DFT results

1. LuAlO3 [Pnma]: r²SCAN net magnetic moment 0.00 μB per atom